First-principles data

## tetragonal IrLaP in #109
hybrid DFT (HSE06) results
volume of the unit cell (12 atoms): 244.5 Å³

## Cs in Im-3m
PBE+D3(BJ) results
volume of the conventional unit cell (2 atoms): 232.5 Å³

## monoclinic Ge3Hf3N8 in #9
SevenNet-0 (machine-learned potential) results
unit-cell volume: 822.2 Å³
number of formula units Z: 4
volume per atom: 14.68 Å³

## orthorhombic FeMgRhS4 in #74
DFT (r2SCAN) results
cell volume V (Z = 4): 510.7 Å³
volume per atom: 18.24 Å³

## cubic CdFe3 in #223
DFT (PBEsol) results
cell volume (8 atoms): 105.5 Å³
volume per atom: 13.19 Å³

## tetragonal GeO3Ti in #99
DFT (PBEsol) results
unit cell volume (Z = 1): 61.73 Å³

## chalcopyrite CdSnAs2 in I-42d
HISS results
volume of the conventional unit cell: 445.1 Å³
number of atoms in the cell: 16

## tetragonal K3Na4RbS4 in #107
DFT (PBEsol) results
volume of the conventional unit cell (24 atoms): 620.1 Å³

## MgTeO4 in F-43m
SevenNet-l3i5 (machine-learned potential) results
volume of the conventional unit cell: 652.6 Å³
number of atoms in the cell: 24
volume per atom: 27.19 Å³

## triclinic Ag4In3Li in #2
DFT (r2SCAN) results
unit-cell volume: 303.2 Å³
number of atoms in the cell: 16

## trigonal As2Li3Y in #164
DFT (r2SCAN) results
unit-cell volume: 104.7 Å³
number of atoms in the cell: 6

## monoclinic ClGaS in #11
HSE06+D3 results
conventional cell volume: 155.6 Å³
number of atoms in the cell: 6
volume per atom: 25.94 Å³

## Ir7Zn in Fm-3m
rMS-RPBEl results
cell volume (32 atoms): 445.8 Å³

## L12 AlZr3
PET-MAD-S 1.6 (machine-learned potential) results
unit cell volume: 84.88 Å³
number of formula units Z: 1
volume per atom: 21.22 Å³

## CsRb2Au3Sb2 in C2/m
DFT (PBEsol) results
cell volume V (16 atoms): 525.5 Å³

## SrGaB2O6 in R-3
MACE-MPA-0 (machine-learned potential) results
volume of the unit cell (hexagonal axes, 30 atoms): 356.8 Å³
volume per atom: 11.89 Å³

## orthorhombic Cd3PbSSe3 in #25
DFT (r2SCAN) results
volume of the conventional unit cell (8 atoms): 242.3 Å³

## Zr2RuOsFe2Sn2 in P-42m
DFT (r2SCAN) results
unit cell volume (16 atoms): 254.9 Å³
volume per atom: 15.93 Å³

## Si3C2Ge in Cmc21
PET-MAD-S 1.6 (machine-learned potential) results
unit cell volume: 310.8 Å³
number of atoms in the cell: 24

## tetragonal CuMgSr2 in #99
rVV10 results
cell volume (4 atoms): 125.5 Å³

## monoclinic Sb2SrTe4 in #12
DFT (r2SCAN) results
volume of the conventional unit cell: 1050 Å³
number of atoms in the cell: 28

## trigonal Ca4Ge3O14Si2 in #150
DFT (r2SCAN) results
unit cell volume (Z = 1): 289.6 Å³

## Yb(CH3ON)2(HCO2)3 in C2
DFT (r2SCAN) results
cell volume: 484.0 Å³
number of formula units Z: 2

## tetragonal Cs2I6PbSn in #83
DFT (PBE) results
cell volume V: 498.7 Å³
number of atoms in the cell: 10

## hexagonal GeSi3 in #187
DFT (r2SCAN) results
volume of the conventional unit cell: 165.4 Å³
number of formula units Z: 2

## cubic MgRh2Zr in #225
DFT (r2SCAN) results
cell volume (Z = 4): 258.1 Å³

## hexagonal AlTi2 in #194
DFT (PBEsol) results
conventional cell volume: 96.56 Å³
number of formula units Z: 2

## Fe4N in Pm-3m
PET-OMat-S (machine-learned potential) results
unit cell volume: 54.10 Å³
number of formula units Z: 1
volume per atom: 10.82 Å³

## orthorhombic MgSb2SrZn in #36
DFT (r2SCAN) results
volume of the unit cell: 549.4 Å³
number of atoms in the cell: 20

## orthorhombic HfPd2 in #70
DFT (r2SCAN) results
volume of the unit cell (24 atoms): 400.7 Å³
volume per atom: 16.70 Å³

## tetragonal O2Se in #87
r²SCAN+rVV10 results
unit cell volume (48 atoms): 1027 Å³

## tetragonal NbO5W in #107
DFT (PBE) results
conventional cell volume: 261.7 Å³
number of formula units Z: 2